First-principles data

Compound	Symmetry	Case	Method	Remark	Result
rhombohedral SrBaNBr	R-3m, no. 166	-	r²SCAN+rVV10	-	bulk modulus B 48 GPa
tetragonal Nb3Sr4O10	I4/mmm, no. 139	u: 3.1, j: 0.48, double counting: following, bands: r2scan, kelvin: 600	r²SCAN+DMFT at 600 K with U = 3.1 eV and J = 0.48 eV	-	magnetic-ion contribution to the states at the poorer edge of the DMFT gap (0 if there is no gap or a wide band sets it) 0.00 %
eulytine-type BGO	-	substitutional nickel impurity at the germanium site (NiGe), under the most favorable growth conditions for the defect	r²SCAN with HSE06 band edges	further charges may be stable	formation energy (E_F = E_g/2) 0.86 eV
amorphous (Si0.42Ti0.32Ge0.26)O2	-	-	r²SCAN+rVV10	a learned potential made the glass	high-frequency dielectric constant 2.98; static permittivity ε_s 7.28